compound & space group & functional & redness a* less yellowness b* \\
\hline
LiMgPtAuSb2 & Pmm2 & r²SCAN+rVV10 & 2.0 \\